Cu6PtO8 (#71)
functional: r2SCAN+U
calculated bandgap energy: 0.00 eV